DFT results

formula, space group, method, result
MgZr4N5, Immm, r²SCAN, volume of the unit cell 235.5 Å³; number of atoms in the cell 20
B1 zinc monoxide, -, LDA, volume of the unit cell (Z = 4) 74.56 Å³
CsMnC3N3, Fm-3m, SevenNet-0 (machine-learned potential), volume of the unit cell (Z = 8) 1040 Å³; volume per atom 16.25 Å³
BeCdAs4, Pc, r²SCAN+rVV10, volume of the unit cell (Z = 2) 274.0 Å³
YHfNi2Al4, Amm2, PET-OMat-S (machine-learned potential), volume of the unit cell (Z = 2) 264.8 Å³
YSc4N5, P-1, r²SCAN, volume of the unit cell 241.0 Å³; number of formula units Z 2; volume per atom 12.05 Å³
SrNpHfO6, P-31c, r²SCAN+U, volume of the unit cell (18 atoms) 281.2 Å³
Mg2Cd3S3Se2, R3m, PET-MAD-S 1.6+D3(BJ) (machine-learned potential), "volume of the unit cell (hexagonal axes, 30 atoms) 756.4 Å³"
face-centered cubic elemental tantalum, -, PET-MAD-S 1.6 (machine-learned potential), volume of the unit cell (4 atoms) 74.53 Å³; volume per atom 18.63 Å³
YAl2InN4, P2/m, r²SCAN+rVV10, volume of the unit cell 86.74 Å³; number of formula units Z 1
RhAg7, Fm-3m, r²SCAN, volume of the unit cell (32 atoms) 536.0 Å³
1T-titanium(IV) selenide, P-3m1, rev-vdW-DF2, volume of the unit cell 64.22 Å³; number of atoms in the cell 3